We ran Boltzmann equation in r2SCAN+rVV10, with Hg's mass set to 112.4 on HgCd3Te4 (space group P-43m) (temperature: 300, mass of: Hg, mass: 112.4) and found that its mean lattice thermal conductivity at 300 K by the Boltzmann equation in r2SCAN, with one element's mass changed is 1.77 W/(m K), its lattice thermal conductivity in its best direction at 300 K by the Boltzmann equation in r2SCAN, with one element's mass changed is 1.77 W/(m K), its lattice thermal conductivity in its worst direction at 300 K by the Boltzmann equation in r2SCAN, with one element's mass changed is 1.77 W/(m K), its ratio of the best direction's lattice thermal conductivity to the worst's at 300 K by the Boltzmann equation in r2SCAN, with one element's mass changed is 1.00, its mean lattice thermal conductivity with one isotope of each element at 300 K by the Boltzmann equation in r2SCAN, with one element's mass changed is 1.77 W/(m K) and its mean width of the phonons, as a share of their frequency, at 300 K by the Boltzmann equation in r2SCAN, with one element's mass changed is 4.40 %.

We ran Boltzmann equation in r2SCAN+rVV10, with Si's mass set to 112.4 on chalcopyrite CdSiAs₂ (temperature: 300, mass of: Si, mass: 112.4) and found that its mean lattice thermal conductivity at 300 K by the Boltzmann equation in r2SCAN, with one element's mass changed is 8.07 W/(m K), its lattice thermal conductivity in its best direction at 300 K by the Boltzmann equation in r2SCAN, with one element's mass changed is 8.25 W/(m K), its lattice thermal conductivity in its worst direction at 300 K by the Boltzmann equation in r2SCAN, with one element's mass changed is 7.71 W/(m K), its ratio of the best direction's lattice thermal conductivity to the worst's at 300 K by the Boltzmann equation in r2SCAN, with one element's mass changed is 1.07, its mean lattice thermal conductivity with one isotope of each element at 300 K by the Boltzmann equation in r2SCAN, with one element's mass changed is 8.15 W/(m K) and its mean width of the phonons, as a share of their frequency, at 300 K by the Boltzmann equation in r2SCAN, with one element's mass changed is 1.20 %.

When Mg₂ZnBN₃ (space group P6₃/mmc) (temperature: 300, mass of: Zn, mass: 24.3) is calculated with Boltzmann equation in r2SCAN, with Zn's mass set to 24.3, the mean lattice thermal conductivity at 300 K by the Boltzmann equation in r2SCAN, with one element's mass changed is 40.18 W/(m K), the lattice thermal conductivity in its best direction at 300 K by the Boltzmann equation in r2SCAN, with one element's mass changed is 49.34 W/(m K), the lattice thermal conductivity in its worst direction at 300 K by the Boltzmann equation in r2SCAN, with one element's mass changed is 21.87 W/(m K), the ratio of the best direction's lattice thermal conductivity to the worst's at 300 K by the Boltzmann equation in r2SCAN, with one element's mass changed is 2.26, the mean lattice thermal conductivity with one isotope of each element at 300 K by the Boltzmann equation in r2SCAN, with one element's mass changed is 43.12 W/(m K) and the mean width of the phonons, as a share of their frequency, at 300 K by the Boltzmann equation in r2SCAN, with one element's mass changed is 0.59 %.